BaZnOSe (space group Cmcm), holes by HSE06 + spin-orbit coupling → highest power factor over relaxation time (300 K) 4.3 ×10¹⁰ W/(m K² s), highest power factor over relaxation time (600 K) 12 ×10¹⁰ W/(m K² s), highest power factor over relaxation time (900 K) 21 ×10¹⁰ W/(m K² s)